## Mn₃Rh₄Ge [I4/mmm]
r2SCAN meta-GGA results
nearest-neighbour bond length d(Mn–Rh): 2.60 angstrom
nearest-neighbour bond length d(Rh–Ge): 2.60 angstrom

## KAgCoCl₅ [C2/c]
r2SCAN+U+rVV10 results
nearest-neighbour bond length d(Co–Cl): 2.26 angstrom
nearest-neighbour bond length d(Ag–Cl): 2.39 angstrom
nearest-neighbour bond length d(K–Cl): 3.12 angstrom

## Y₃N₂S [P6₃/mmc]
r2SCAN meta-GGA results
nearest-neighbour bond length d(Y–N): 2.39 angstrom
nearest-neighbour bond length d(Y–S): 2.80 angstrom

## BaGa₂Sb₂O₇ [R32]
r2SCAN meta-GGA results
nearest-neighbour bond length d(Ga–O): 1.79 angstrom
nearest-neighbour bond length d(Sb–O): 1.96 angstrom
nearest-neighbour bond length d(Ba–O): 2.76 angstrom

## EuGdMg₂ [P4/mmm]
r2SCAN meta-GGA results
nearest-neighbour bond length d(Gd–Mg): 3.33 angstrom
nearest-neighbour bond length d(Eu–Mg): 3.48 angstrom

## TiTaWRh [F-43m]
r2SCAN meta-GGA results
nearest-neighbour bond length d(Ta–W): 2.73 angstrom
nearest-neighbour bond length d(Ti–Rh): 2.73 angstrom
nearest-neighbour bond length d(Ti–W): 2.73 angstrom

## SrPd₂Sn₂ [P2₁/m]
r2SCAN meta-GGA results
nearest-neighbour bond length d(Pd–Sn): 2.66 angstrom
nearest-neighbour bond length d(Sr–Pd): 3.37 angstrom

## C₁₀H₁₁ClO₂ [P-1]
r2SCAN+rVV10 results
nearest-neighbour bond length d(C–H): 1.08 angstrom
nearest-neighbour bond length d(C–O): 1.23 angstrom
closest C–C contact distance: 1.37 angstrom
nearest-neighbour bond length d(C–Cl): 1.80 angstrom

## MgH₄S₂I₂ [Cmm2]
r2SCAN+rVV10 results
nearest-neighbour bond length d(H–S): 1.35 angstrom
nearest-neighbour bond length d(Mg–S): 2.63 angstrom
nearest-neighbour bond length d(Mg–I): 2.88 angstrom

## ZrGeTeSe₃ [Cmc2₁]
r2SCAN+rVV10 results
nearest-neighbour bond length d(Ge–Se): 2.46 angstrom
nearest-neighbour bond length d(Te–Se): 2.55 angstrom
nearest-neighbour bond length d(Zr–Se): 2.76 angstrom

## LaRhPdIn [P-3m1]
r2SCAN meta-GGA results
nearest-neighbour bond length d(Pd–In): 2.75 angstrom
nearest-neighbour bond length d(Rh–In): 2.75 angstrom
nearest-neighbour bond length d(La–Rh): 2.92 angstrom

## SrCaNiZn [R3m]
r2SCAN+rVV10 results
nearest-neighbour bond length d(Ni–Zn): 2.41 angstrom
nearest-neighbour bond length d(Ca–Zn): 3.03 angstrom
nearest-neighbour bond length d(Sr–Ni): 3.19 angstrom